crystal & space group & system & expt. & theory & remark & result \\
\hline
TiSn$_4$S$_9$Se & Cm & 2D sheet, 2 ML & - & rVV10 & - & surface ionisation energy 6.19 eV \\
(110)-oriented Nd$_3$TaO$_7$ surface & C222$_1$ & outermost layer O, subsurface O and 2 O, from the bulk band edges & - & HSE06 hybrid DFT & 4f levels left out & surface ionisation energy 7.50 eV \\
(100)-oriented Ca$_3$Si$_2$P$_4$ surface & P2$_1$/c & outermost layer Ca (out of CaSi), subsurface half a layer of P, Si, 2 Ca, Si (out of CaSi) and P, from the bulk band edges & - & r2SCAN meta-GGA & - & surface ionisation energy 1.82 eV \\
(02$\bar{2}$1)-oriented Cu(NO$_3$)$_2$ surface & R$\bar{3}$ & - & - & r2SCAN+U+rVV10 & - & surface ionisation energy 7.83 eV \\
paratellurite (TeO$_2$) & - & (001) surface, outermost layer O, subsurface Te, from the bulk band edges & - & HSE06 hybrid DFT & - & surface ionisation energy 6.66 eV \\
(11$\bar{1}$)-oriented Ag$_2$SiTe$_3$ surface & Cc & outermost layer Te, subsurface Te and Si, from the bulk band edges & - & r2SCAN+rVV10 & - & surface ionisation energy 4.95 eV \\
cobalt blue (CoAl$_2$O$_4$) & - & (110) surface, outermost layer half a layer of Al, subsurface O, from the bulk band edges & - & HSE06 hybrid DFT & - & surface ionisation energy 6.69 eV \\
Pt$_3$S$_2$Te$_2$Se$_2$ & - & 2D sheet, in-plane strain: +2%, biaxial & - & PBE0@PBE & - & ionisation energy 6.02 eV \\
(11$\bar{2}$0)-oriented RbLiGeF$_6$ surface & P312 & thickness t = 7.8 Å & - & HISS+SOC & - & surface ionisation energy 9.18 eV \\
(100)-oriented HfZrSe$_4$ surface & C2/m & outermost layer 2 Se, subsurface HfZr, from the bulk band edges & - & r2SCAN+rVV10 & - & surface ionisation energy 5.89 eV \\
RhGaSe$_3$ & - & neutral V$_{Se}$ center (next to 1 Ga and 3 Rh) in a sheet, 20-atom supercell & - & HSE06 hybrid DFT & doubtful & ionisation energy 5.49 eV \\
(001)-oriented orthorhombic YInO$_3$ surface & - & outermost layer O, subsurface 2 O and Y, from the bulk band edges & - & r2SCAN meta-GGA & - & surface ionisation energy 5.79 eV \\
(100)-oriented RaBe$_2$P$_2$ surface & I4/mmm & thickness t = 7.5 Å & - & r2SCAN+D3(BJ)-ATM & - & surface ionisation energy 4.14 eV \\
In2AsP & I-42d & (110) surface, ending in In2AsP over In2AsP, from the bulk band edges & - & r2SCAN+rVV10 & - & surface ionisation energy 5.24 eV \\
(001)-oriented BaAu$_2$SiSe$_4$ surface & I222 & outermost layer Au, subsurface 2 Se, from the bulk band edges & - & r2SCAN+rVV10 & - & surface ionisation energy 4.89 eV \\
(10$\bar{1}$0)-oriented La$_3$MnGa$_5$O$_{14}$ surface & P321 & outermost layer O, subsurface La, from the bulk band edges & - & r2SCAN+U & - & surface ionisation energy 6.60 eV \\
(102)-oriented Ce$_3$ZrO$_8$ surface & P4/mmm & - & - & r2SCAN meta-GGA & - & surface ionisation energy 6.49 eV \\
BaPbF4 & P4/mmm & (101) surface & - & r2SCAN meta-GGA & - & surface ionisation energy 6.54 eV \\
BeGeN2 & Pna21 & (110) surface, ending in GeN over GeN and BeN, from the bulk band edges & - & r2SCAN meta-GGA & - & surface ionisation energy 6.52 eV \\
(100)-oriented TlBi$_2$Cl$_7$ surface & P$\bar{1}$ & outermost layer Cl, subsurface Tl and Cl, from the bulk band edges & - & HSE06 hybrid DFT & - & surface ionisation energy 7.41 eV \\
(10$\bar{1}$)-oriented Na$_2$Mn(NH$_2$)$_4$ surface & P2$_1$/c & outermost layer H, subsurface H (out of NaNH), NH$_2$ (out of NaN$_3$H$_3$), H, NaN$_2$H (out of NaN$_3$H$_3$), NaN (out of NaNH) and Mn, from the bulk band edges & - & HSE06 hybrid DFT & - & surface ionisation energy 4.48 eV \\
(10$\bar{1}$0)-oriented ZnS surface & P6$_3$mc & outermost layer Zn$_6$S$_6$, subsurface Zn$_7$S$_7$, from the bulk band edges & ZnS (phase not stated): surface ionisation energy = 7.6 eV & r2SCAN meta-GGA & - & surface ionisation energy 6.59 eV \\
(111)-oriented Cs$_2$PoI$_6$ surface & Fm$\bar{3}$m & outermost layer CsI$_3$, subsurface Po, from the bulk band edges & - & r2SCAN+rVV10 & - & surface ionisation energy 5.96 eV \\